Simulation summary

Zr₂Si₂Te₃S₄ [P1̄, No. 2]
functional: r²SCAN+rVV10
unit-cell volume (Z = 2): 626.1 Å³
volume per atom: 28.46 Å³

columbite-type V₂MgO₆
functional: r²SCAN+U
unit cell volume (Z = 4): 362.2 Å³

Ga₂Sr₃P₄ [C2/c, No. 15]
functional: DFT-r2SCAN
volume of the unit cell: 898.2 Å³
number of formula units Z: 4

Cu2CdIn2Se5 [Cm]
functional: SevenNet-l3i5 (machine-learned potential)
unit-cell volume (Z = 2): 525.7 Å³

NbWGe2Si2 [C2/m]
functional: DFT-r2SCAN
conventional cell volume (12 atoms): 177.4 Å³
volume per atom: 14.79 Å³

SrCaZr2O6 [P4/mmm]
functional: rigid-ion Morse (force field)
unit cell volume (10 atoms): 142.1 Å³

Zn₅Hg₂S₇ [R3m, No. 160]
functional: HISS
cell volume (hexagonal axes, 42 atoms): 888.7 Å³
volume per atom: 21.16 Å³

Fe3CoB2 [Fmm2]
functional: DFT-r2SCAN
volume of the unit cell (Z = 4): 215.9 Å³

ScZn₂PN₄ [I4̄, No. 82]
functional: MACE-MPA-0 (machine-learned potential)
volume of the unit cell: 185.1 Å³
number of formula units Z: 2

Mn3GeN [I4/mcm]
functional: DFT-r2SCAN
unit-cell volume: 250.8 Å³
number of formula units Z: 4
volume per atom: 12.54 Å³

Y5Se7 [C2/m]
functional: MACE-MPA-0 (machine-learned potential)
cell volume: 630.2 Å³
number of atoms in the cell: 24

V₂NaF₅ [I4mm, No. 107]
functional: r²SCAN+U
volume of the unit cell: 230.4 Å³
number of atoms in the cell: 16

Pt3Cu2 [R-3m]
functional: AM05
unit-cell volume (hexagonal axes, 15 atoms): 203.9 Å³

AgSbSn [I4mm, No. 107]
functional: r²SCAN+SOC
volume of the unit cell: 146.0 Å³
number of formula units Z: 2

Zn₂Hf₃ [P4/mmm, No. 123]
functional: PET-OMat-S (machine-learned potential)
cell volume V (10 atoms): 189.6 Å³
volume per atom: 18.96 Å³

AlGaP₂ [Cm, No. 8]
functional: r²SCAN+SOC
conventional cell volume: 326.8 Å³
number of formula units Z: 4